First-principles data

[r²SCAN] lanthanum gold germanide (La₃Au₇Ge₄) [C2/m, monoclinic]: La 5d contribution to N(E_F) in states per eV per La atom = 0.56, La 4f contribution to N(E_F) in states per eV per La atom = 0.081, Au 5d contribution to N(E_F) in states per eV per Au atom = 0.086, Ge 4s contribution to N(E_F) in states per eV per Ge atom = 0.031, Ge 4p contribution to N(E_F) in states per eV per Ge atom = 0.37
[r²SCAN] MnPd₄Au₂ intermetallic [P1, triclinic]: Mn 3d contribution to N(E_F) in states per eV per Mn atom = 0.11, Pd 4d contribution to N(E_F) in states per eV per Pd atom = 0.43, Au 5d contribution to N(E_F) in states per eV per Au atom = 0.11